Al6Cu2NiCo [P3m1] by PET-OMat-S (machine-learned potential) => unit cell volume (Z = 1) 142.4 Å³
PaCrS4 [C2/c] by r2SCAN meta-GGA => unit cell volume 555.6 Å³, number of atoms in the cell 24, volume per atom 23.15 Å³
FeZrSr2O6 [Fm-3m] by DFT (PBE) => unit cell volume (Z = 4) 500.6 Å³
AuSc [Pm-3m] by revPBE+D3 => unit cell volume 37.22 Å³, number of atoms in the cell 2, volume per atom 18.61 Å³
Ge3Sn [R3m] by r2SCAN meta-GGA => unit cell volume (hexagonal axes) 310.3 Å³, number of formula units Z 3
GeHfO3 [P21/m] by PET-OMat-S (machine-learned potential) => unit cell volume 137.8 Å³, number of formula units Z 2
SrSbAsO6 [P312] by DFT (PBEsol) => unit cell volume (9 atoms) 121.4 Å³, volume per atom 13.49 Å³
Sb4S5 [P21] by r²SCAN+D3(BJ) => unit cell volume 526.7 Å³, number of formula units Z 2
ZnMg8Ce [C2/m] by r2SCAN meta-GGA => unit cell volume (40 atoms) 900.0 Å³
MgGeN2 [I-42d] by DFT (PBEsol) => unit cell volume 188.3 Å³, number of formula units Z 4
Sn2Au8SiGeSb4 [C2/m] by DFT (PBEsol) => unit cell volume 684.8 Å³, number of atoms in the cell 32
RuWNbTi [Pmmm] by r²SCAN+SOC => unit cell volume 62.88 Å³, number of atoms in the cell 4
Zn2CdS2Se [P3m1] by DFT (PBEsol) => unit cell volume (Z = 1) 132.4 Å³
Al2NiTi [Cmcm] by r²SCAN+rVV10 => unit cell volume 227.9 Å³, number of atoms in the cell 16
cubic Mg2Si by revTPSS => unit cell volume 254.8 Å³, number of formula units Z 4
NbYO4 [P2/c] by SevenNet-l3i5 (machine-learned potential) => unit cell volume (Z = 2) 152.1 Å³